DFT results

| Crystal | Symmetry | Method | Result |
|---|---|---|---|
| Cd₄SnSe₅ | No. 82 | MACE-MPA-0 (machine-learned potential) | lowest zone-center optical phonon frequency (negative if imaginary) 32.56 cm⁻¹ |
| Si₂Te₃I₂ | No. 81 | DD-r²SCANH with spin-orbit coupling | bandgap difference (lowest direct − fundamental, DD-r2SCANH) 0.08 eV |
| Cs₃LaPm₂S₆ | No. 12 | r²SCAN+rVV10 | 3p-projected electron count per S site in the occupied bands 4.9; barycentre of the filled part of the S 3p band referenced to the valence band edge Ev -1.10 eV |
| Ni₂Ge (dinickel germanide) | No. 62 | r2SCAN | C11 206 GPa; C12 150 GPa; C13 137 GPa; C22 303 GPa; C23 164 GPa; C33 299 GPa |